{"compound": "Ag2Cr2SiS6", "space_group": "C2/m", "method": "PBEsol", "remark": "not the ground state", "total magnetic moment [μB/formula unit]": 6.00}